Sc<sub>3</sub>Mg<sub>2</sub>Ni<sub>2</sub> (No. 65) / DFT-r2SCAN / resistivity times mean free path along worst axis 34.7 ×10⁻¹⁶ Ω m²
TiV<sub>2</sub>Pt<sub>9</sub> (No. 123) / DFT-r2SCAN / resistivity times mean free path along worst axis 21.8 ×10⁻¹⁶ Ω m² / spin polarisation of current 9 %
AmTiSi3O9 (P-6c2) / r2SCAN+U / resistivity times mean free path along worst axis 457 ×10⁻¹⁶ Ω m² / spin polarisation of current 100 %
LaSn<sub>3</sub>Se<sub>6</sub> (No. 11) / r2SCAN+rVV10 / resistivity times mean free path along worst axis 164 ×10⁻¹⁶ Ω m²
TiNiRuRh (No. 47) / DFT-r2SCAN / resistivity times mean free path along worst axis 8.42 ×10⁻¹⁶ Ω m²
La2ZnAl (Pmm2) / DFT-r2SCAN / resistivity times mean free path along worst axis 33.1 ×10⁻¹⁶ Ω m²
LaPdCuGe<sub>2</sub> (No. 129) / DFT-r2SCAN / resistivity times mean free path along worst axis 22.7 ×10⁻¹⁶ Ω m²
V<sub>12</sub>IrSi<sub>3</sub> (No. 47) / DFT-r2SCAN / resistivity times mean free path along worst axis 18.5 ×10⁻¹⁶ Ω m²
Y3Pt2AgIn3 (P-62m) / DFT-r2SCAN / resistivity times mean free path along worst axis 31.3 ×10⁻¹⁶ Ω m²
Ba2Ag3In (Cm) / DFT-r2SCAN / resistivity times mean free path along worst axis 51.1 ×10⁻¹⁶ Ω m²
Sr<sub>5</sub>AuIn<sub>4</sub> (No. 123) / DFT-r2SCAN / resistivity times mean free path along worst axis 20.5 ×10⁻¹⁶ Ω m²
Hf<sub>2</sub>Ru<sub>3</sub>Al (No. 123) / DFT-r2SCAN / resistivity times mean free path along worst axis 14.4 ×10⁻¹⁶ Ω m²
MgPtCuAu (No. 47) / DFT-r2SCAN / resistivity times mean free path along worst axis 22.9 ×10⁻¹⁶ Ω m²
V<sub>2</sub>WIr<sub>3</sub> (No. 123) / DFT-r2SCAN / resistivity times mean free path along worst axis 10.7 ×10⁻¹⁶ Ω m²
La2YRhPd2Sn3 (Amm2) / DFT-r2SCAN / resistivity times mean free path along worst axis 39.7 ×10⁻¹⁶ Ω m²
LaPt<sub>3</sub>Zn<sub>2</sub> (No. 191) / DFT-r2SCAN / resistivity times mean free path along worst axis 21.6 ×10⁻¹⁶ Ω m²
Y<sub>3</sub>Zn<sub>4</sub>Ga<sub>4</sub> (No. 71) / DFT-r2SCAN / resistivity times mean free path along worst axis 43.3 ×10⁻¹⁶ Ω m²
Ag<sub>12</sub>AlSn<sub>3</sub> (No. 123) / DFT-r2SCAN / resistivity times mean free path along worst axis 13.0 ×10⁻¹⁶ Ω m²
La<sub>2</sub>Pd<sub>6</sub>P (No. 166) / DFT-r2SCAN / resistivity times mean free path along worst axis 19.6 ×10⁻¹⁶ Ω m²
Pr<sub>3</sub>NiGa<sub>10</sub> (No. 47) / DFT-r2SCAN / resistivity times mean free path along worst axis 70.6 ×10⁻¹⁶ Ω m²
Rb<sub>3</sub>KPd<sub>2</sub>As<sub>2</sub> (No. 6) / r2SCAN+rVV10 / resistivity times mean free path along worst axis 860 ×10⁻¹⁶ Ω m² / spin polarisation of current -19 %
ZrPtIn (No. 190) / DFT-r2SCAN / resistivity times mean free path along worst axis 82.9 ×10⁻¹⁶ Ω m²
Mg<sub>2</sub>Au<sub>3</sub>Ga (No. 164) / DFT-r2SCAN / resistivity times mean free path along worst axis 14.2 ×10⁻¹⁶ Ω m²
LaRh<sub>6</sub>Sn<sub>3</sub>Si (No. 187) / DFT-r2SCAN / resistivity times mean free path along worst axis 22.2 ×10⁻¹⁶ Ω m²
Mg<sub>3</sub>CuZn<sub>2</sub> (No. 63) / DFT-r2SCAN / resistivity times mean free path along worst axis 15.5 ×10⁻¹⁶ Ω m²
YSc2Pt9 (P4/mmm) / DFT-r2SCAN / resistivity times mean free path along worst axis 13.7 ×10⁻¹⁶ Ω m²
Hf<sub>2</sub>CuSi<sub>2</sub> (No. 12) / DFT-r2SCAN / resistivity times mean free path along worst axis 22.0 ×10⁻¹⁶ Ω m²
Ag<sub>2</sub>Au<sub>5</sub> (No. 15) / DFT-r2SCAN / resistivity times mean free path along worst axis 12.0 ×10⁻¹⁶ Ω m²
ScZrTi<sub>2</sub>As<sub>2</sub> (No. 107) / DFT-r2SCAN / resistivity times mean free path along worst axis 49.8 ×10⁻¹⁶ Ω m²
ScPdGe (No. 62) / DFT-r2SCAN / resistivity times mean free path along worst axis 27.9 ×10⁻¹⁶ Ω m²